Simulation summary

DFT-r2SCAN predicts that Ni3Zn2Sn2 [R3m] has an unscreened Drude plasma energy of 5.92 eV, a minimum unscreened plasma energy over polarizations of 5.23 eV, a lowest plasmon frequency of 14.47 eV, a localized surface plasmon resonance quality factor −ε_1/ε_2 at 633 nm of 0.15, a total solar absorptance of an opaque surface of 39 % and a visible light transmission (VLT) through a 10 nm film of 37 %. DFT-r2SCAN gives ZrNb2Al2 [P4/mbm] an unscreened Drude plasma energy of 4.11 eV, a minimum unscreened plasma energy over polarizations of 2.84 eV, a lowest plasmon frequency of 17.64 eV, a total solar absorptance of an opaque surface of 47 %, a visible light transmission (VLT) through a 10 nm film of 25 % and a spectral width of the hyperbolic regime of 0.00 eV. DFT-r2SCAN predicts that Cu2Au3Al [Cmmm] has an unscreened Drude plasma energy of 7.67 eV, a minimum unscreened plasma energy over polarizations of 7.47 eV, a localized surface plasmon resonance quality factor −ε_1/ε_2 at 633 nm of 2.4, a total solar absorptance of an opaque surface of 20 %, a visible light transmission (VLT) through a 10 nm film of 45 % and a spectral width of the hyperbolic regime of 0.00 eV. DFT-r2SCAN gives MgCuIn4 [I4/mcm] an unscreened Drude plasma energy of 6.20 eV, a minimum unscreened plasma energy over polarizations of 5.60 eV, a lowest plasmon frequency of 11.64 eV, a localized surface plasmon resonance quality factor −ε_1/ε_2 at 633 nm of 1.1, a total solar absorptance of an opaque surface of 19 % and a visible light transmission (VLT) through a 10 nm film of 12 %. DFT-r2SCAN gives ScHf3Rh4 [Pmmm] an unscreened Drude plasma energy of 5.68 eV, a minimum unscreened plasma energy over polarizations of 4.49 eV, a lowest plasmon frequency of 12.16 eV, a localized surface plasmon resonance quality factor −ε_1/ε_2 at 633 nm of 0.43, a total solar absorptance of an opaque surface of 41 % and a visible light transmission (VLT) through a 10 nm film of 47 %. DFT-r2SCAN gives La2AuAl [P4/mmm] an unscreened Drude plasma energy of 4.12 eV, a lowest plasmon frequency of 11.66 eV, a localized surface plasmon resonance quality factor −ε_1/ε_2 at 633 nm of 0.29, a total solar absorptance of an opaque surface of 38 %, a visible light transmission (VLT) through a 10 nm film of 24 % and a spectral width of the hyperbolic regime of 0.00 eV. DFT-r2SCAN predicts that Ni2Zn3 [R-3m] has an unscreened Drude plasma energy of 5.55 eV, a minimum unscreened plasma energy over polarizations of 4.42 eV, a lowest plasmon frequency of 13.65 eV, a localized surface plasmon resonance quality factor −ε_1/ε_2 at 633 nm of 0.30, a total solar absorptance of an opaque surface of 39 % and a visible light transmission (VLT) through a 10 nm film of 34 %. DFT-r2SCAN gives VCoNi2 [P4/mmm] an unscreened Drude plasma energy of 3.60 eV, a minimum unscreened plasma energy over polarizations of 3.48 eV, a lowest plasmon frequency of 11.34 eV, a localized surface plasmon resonance quality factor −ε_1/ε_2 at 633 nm of 0.12, a total solar absorptance of an opaque surface of 34 % and a visible light transmission (VLT) through a 10 nm film of 9 %. DFT-r2SCAN predicts that VCr2B2 [P4/mbm] has an unscreened Drude plasma energy of 4.26 eV, a minimum unscreened plasma energy over polarizations of 4.13 eV, a total solar absorptance of an opaque surface of 42 %, a visible light transmission (VLT) through a 10 nm film of 18 %, a spectral width of the hyperbolic regime of 0.00 eV and an average interband dielectric loss factor ε″ over the 800–2500 nm band of 38. DFT-r2SCAN predicts that Sr2Cu5Zn4 [Fmmm] has an unscreened Drude plasma energy of 4.66 eV, a minimum unscreened plasma energy over polarizations of 4.20 eV, a lowest plasmon frequency of 10.41 eV, a localized surface plasmon resonance quality factor −ε_1/ε_2 at 633 nm of 1.3, a total solar absorptance of an opaque surface of 27 % and a visible light transmission (VLT) through a 10 nm film of 42 %. DFT-r2SCAN predicts that BaAgIn2Pb [I4mm] has an unscreened Drude plasma energy of 3.71 eV, a minimum unscreened plasma energy over polarizations of 2.04 eV, a lowest plasmon frequency of 10.22 eV, a localized surface plasmon resonance quality factor −ε_1/ε_2 at 633 nm of 0.23, a total solar absorptance of an opaque surface of 39 % and a visible light transmission (VLT) through a 10 nm film of 19 %. DFT-r2SCAN gives SrLa2Zn2Ga2 [R-3m] an unscreened Drude plasma energy of 1.79 eV, a minimum unscreened plasma energy over polarizations of 1.35 eV, a lowest plasmon frequency of 11.90 eV, a total solar absorptance of an opaque surface of 41 %, a visible light transmission (VLT) through a 10 nm film of 13 % and a spectral width of the hyperbolic regime of 0.00 eV.